{"formula": "SbO2F", "sg": "Pnna", "xc": "DFT-r2SCAN", "size of the O NMR quadrupolar coupling CQ [MHz]": 7.15, "highest pure quadrupole resonance frequency of oxygen [MHz]": 1.94, "fluorine electric field gradient (Vzz) [×10²¹ V/m²]": 16.6, "F quadrupolar asymmetry parameter ηQ": 0.19}
{"formula": "NaBaAgGeS4", "sg": "I-4", "xc": "DFT-r2SCAN", "size of the Ge NMR quadrupolar coupling CQ [MHz]": 6.57, "highest pure quadrupole resonance frequency of germanium [MHz]": 1.10, "sulfur electric field gradient (Vzz) [×10²¹ V/m²]": 13.5, "S quadrupolar asymmetry parameter ηQ": 0.22, "size of the S NMR quadrupolar coupling CQ [MHz]": 22.7, "highest pure quadrupole resonance frequency of sulfur [MHz]": 11.5}
{"formula": "C20H34N2NiO10", "sg": "P-1", "xc": "r2SCAN+rVV10", "size of the Ni NMR quadrupolar coupling CQ [MHz]": 20.6, "highest pure quadrupole resonance frequency of nickel [MHz]": 10.3}
{"formula": "BaCoIrP2", "sg": "I-4m2", "xc": "DFT-r2SCAN", "size of the Co NMR quadrupolar coupling CQ [MHz]": 40.1, "highest pure quadrupole resonance frequency of cobalt [MHz]": 8.60, "phosphorus electric field gradient (Vzz) [×10²¹ V/m²]": -2.38, "P quadrupolar asymmetry parameter ηQ": 0.39}
{"formula": "lithium chromium vanadium oxide Li2CrV3O8", "sg": "C2/c", "xc": "r2SCAN+U", "size of the Cr NMR quadrupolar coupling CQ [MHz]": 4.60, "highest pure quadrupole resonance frequency of chromium [MHz]": 2.62}
{"formula": "Ca2Mg3In2", "sg": "C2/m", "xc": "DFT-r2SCAN", "size of the In NMR quadrupolar coupling CQ [MHz]": 202, "highest pure quadrupole resonance frequency of indium [MHz]": 33.4}
{"formula": "Ba2MgFe2B2P4O18", "sg": "P-1", "xc": "r2SCAN+U", "size of the Mg NMR quadrupolar coupling CQ [MHz]": 27.6, "highest pure quadrupole resonance frequency of magnesium [MHz]": 7.80, "iron electric field gradient (Vzz) [×10²¹ V/m²]": 12.5, "Fe quadrupolar asymmetry parameter ηQ": 0.26, "boron electric field gradient (Vzz) [×10²¹ V/m²]": -1.18, "B quadrupolar asymmetry parameter ηQ": 0.22}
{"formula": "NbB", "sg": "Pnma", "xc": "DFT-r2SCAN", "size of the B NMR quadrupolar coupling CQ [MHz]": 0.372, "highest pure quadrupole resonance frequency of boron [MHz]": 0.198}